First-principles data

[DFT-HSE06] novgorodovaite (Ca2(C2O4)Cl2·2H2O), F_O, site 4h at 0 0.19 0.5: transition level ε(-/+) measured from the VBM = 3.24 eV, transition level ε(-/+) measured down from the CBM = 2.02 eV